| Crystal | Symmetry | Theory | Remark | Conventional cell volume [Å³] | Number of atoms in the cell |
|---|---|---|---|---|---|
| Ti29N35 | I4/m, #87 | DFT-r2SCAN | - | 1286 | 128 |
| Sn3S5Se | P3m1 | rVV10 | doubtful: it relaxed to a cell whose proportions differ from the given one's by over 8% | 209.9 | 9 |